Compound	Symmetry	Method	Result
rhombohedral LiOsWO₆	R3, #146	HSE06	calculated minimum vertical gap between the valence and conduction bands 1.03 eV; ρ_calc 7.94 g cm⁻³
PCl4	Cm	r2SCAN+D4	volume 29.3 Å³/atom